compound	symmetry	method	remark	result
orthorhombic Co2N	Pnnm	LDA	-	cell volume V 51.81 Å³; number of formula units Z 2
cubic LaZn	Pm-3m	LDA	-	cell volume (2 atoms) 48.40 Å³
Mg2Al2MnS6	C2/m	PET-OMat-S (machine-learned potential)	-	unit cell volume (Z = 2) 402.8 Å³; volume per atom 18.31 Å³
tetragonal Zr5SnSb2	I4/mcm	r2SCAN	-	volume of the conventional unit cell (32 atoms) 713.6 Å³
C8H16CdCl4N6	P-1	r²SCAN+rVV10	-	unit cell volume (70 atoms) 702.1 Å³
hexagonal YCu	P63/mmc	PBEsol	-	unit cell volume (Z = 2) 86.97 Å³
monoclinic Ag2CO3	P21/m	CAM-B3LYP	doubtful: it relaxed to a cell whose proportions differ from the given one's by over 8%	unit cell volume 168.5 Å³; number of atoms in the cell 12
RbAlO2	Pna21	PBE	-	unit cell volume 258.2 Å³; number of atoms in the cell 16
monoclinic YPuO5	C2/c	r²SCAN+U	-	unit cell volume (Z = 4) 425.9 Å³
monoclinic NbVC	P21/m	HSE06	-	cell volume (Z = 2) 73.86 Å³
tetragonal SrFe2TiO6	P4/mmm	rigid-ion Morse (force field)	-	volume of the unit cell 114.6 Å³; number of formula units Z 1; volume per atom 11.46 Å³
L12 Ni3Sn	-	LDA	-	volume of the unit cell 47.98 Å³; number of formula units Z 1
C40 VSi2	P6222	r2SCAN	-	unit cell volume 112.6 Å³; number of atoms in the cell 9
tetragonal KF2	I4/mmm	r²SCAN+D3(BJ)-ATM	-	unit-cell volume 96.19 Å³; number of atoms in the cell 6
KBiHf2O6	I-42m	r²SCAN+rVV10	-	cell volume 267.7 Å³; number of atoms in the cell 20; volume per atom 13.38 Å³
rhombohedral Sc2In2AlN5	R3m	r2SCAN	-	unit cell volume (hexagonal axes) 339.2 Å³; number of formula units Z 3